DFT results

r²SCAN+rVV10 predicts that ordered Ba0.5Sr0.5S in R3m has an electron effective mass m* of 0.61 m₀. r²SCAN+SOC gives electrons in Ag6SeSF2 in P1 (remark: The undoped crystal's own electrons and holes change the coefficient by 10 μV/K or more up to 10¹⁸ per cm³ at 900 K, and the second set's often at heavier doping and lower temperature too. Those values hang on the gap, and on giving electrons and holes the same relaxation time. r2SCAN usually makes a gap too narrow. HSE06 gives these bands a gap of 1.28 eV) a thermoelectric power at 600 K and a carrier density of 1e+18 cm⁻³ of -480 μV K⁻¹, a thermoelectric power at 600 K and a carrier density of 1e+19 cm⁻³ of -289 μV K⁻¹ and a thermoelectric power at 600 K and a carrier density of 1e+20 cm⁻³ of -126 μV K⁻¹.